Computed values

- Fe4Al3 (I4/mmm): r2SCAN percentage of the positive CTE contribution offset by negative-Grüneisen modes at 300 K (r2SCAN) 0.00 %, orientationally averaged coefficient of linear thermal expansion αL at 300 K from fully quasiharmonic r²SCAN calculations 11.8 10⁻⁶/K